DFT results

NiPt (I41/amd)
functional: EAM (force field)
cell volume V: 101.1 Å³
number of atoms in the cell: 8

Ga4Ti2Dy (I4/mmm, No. 139)
functional: PBEsol
cell volume V (Z = 2): 240.0 Å³

Zr2Co2Ni (Immm)
functional: PET-OMat-S (machine-learned potential)
conventional cell volume: 151.3 Å³
number of formula units Z: 2

MoGeO2 (P3m1)
functional: LDA
unit cell volume (4 atoms): 46.31 Å³
volume per atom: 11.58 Å³

InNa3P2O8 (C2/m, No. 12)
functional: PBEsol
unit-cell volume (28 atoms): 334.2 Å³
volume per atom: 11.93 Å³

Sc4N3 (Cmmm)
functional: r2SCAN
unit cell volume (Z = 2): 184.5 Å³

TiAlSe3 (Cmc2_1, No. 36)
functional: HSE06+D3
cell volume: 447.6 Å³
number of formula units Z: 4

Ru9Al (P-6m2)
functional: PBEsol
unit-cell volume (10 atoms): 133.7 Å³